{"formula": "RaAm(CO₃)₂F", "sg": "R3̄m", "xc": "HSE06 hybrid DFT", "theoretical least direct gap [eV]": 3.39}
{"formula": "C₈H₇CdFO₆", "sg": "P1̄", "xc": "HSE06 hybrid DFT", "theoretical least direct gap [eV]": 4.68, "theoretical band gap with spin-orbit coupling [eV]": 4.63}
{"formula": "Ba₄Y₂O₇", "sg": "P2₁/c", "xc": "HSE06 hybrid DFT", "theoretical least direct gap [eV]": 4.54, "theoretical band gap with spin-orbit coupling [eV]": 4.53}
{"formula": "Ac₂CdZrO₆", "sg": "P2₁/c", "xc": "r2SCAN meta-GGA", "theoretical least direct gap [eV]": 4.65, "theoretical band gap with spin-orbit coupling [eV]": 4.23}
{"formula": "Na₂Ca₃Si₃O₁₀", "sg": "C2/c", "xc": "HSE06 hybrid DFT", "theoretical least direct gap [eV]": 6.32}
{"formula": "Cs₂Li₂BaI₆", "sg": "C2/m", "xc": "r²SCAN+rVV10", "theoretical least direct gap [eV]": 4.30, "theoretical band gap with spin-orbit coupling [eV]": 4.09}
{"formula": "CsCuZrSeS2", "sg": "Cmcm", "xc": "HSE06 hybrid DFT", "theoretical least direct gap [eV]": 1.20, "theoretical band gap with spin-orbit coupling [eV]": 1.19}
{"formula": "BPN₂", "sg": "Pmn2₁", "xc": "HSE06 hybrid DFT", "theoretical least direct gap [eV]": 3.30}
{"formula": "Rb₃GaO₃", "sg": "C2/m", "xc": "HSE06 hybrid DFT", "theoretical least direct gap [eV]": 4.09, "theoretical band gap with spin-orbit coupling [eV]": 4.09}
{"formula": "BaNiO₂", "sg": "Cmcm", "xc": "HSE06 hybrid DFT", "theoretical least direct gap [eV]": 2.72, "theoretical band gap with spin-orbit coupling [eV]": 2.68}
{"formula": "orthorhombic I", "sg": "Cmce", "xc": "HSE06 hybrid DFT", "theoretical least direct gap [eV]": 1.97, "theoretical band gap with spin-orbit coupling [eV]": 1.44, "theoretical least direct gap with spin-orbit coupling [eV]": 1.86, "expt.": "band gap = 1.35 eV (electrical and photoconductivity measurements), band gap = 1.3 eV"}
{"formula": "Rb3Eu(PO4)2", "sg": "P-3m1", "xc": "HSE06 hybrid DFT", "theoretical least direct gap [eV]": 2.89}
{"formula": "OsSbSe", "sg": "P2₁/c", "xc": "HSE06 hybrid DFT", "theoretical least direct gap [eV]": 1.95}
{"formula": "TlBa₂LaSe₄", "sg": "P2/m", "xc": "HSE06 hybrid DFT", "theoretical least direct gap [eV]": 1.80, "theoretical band gap with spin-orbit coupling [eV]": 1.13, "theoretical least direct gap with spin-orbit coupling [eV]": 1.78}
{"formula": "trimagnesium diarsenate", "sg": "Cmce", "xc": "r2SCAN meta-GGA", "theoretical least direct gap [eV]": 4.04}
{"formula": "tricalcium diphosphide", "sg": "Ia3̄", "xc": "HSE06 hybrid DFT", "theoretical least direct gap [eV]": 2.59, "theoretical band gap with spin-orbit coupling [eV]": 2.59}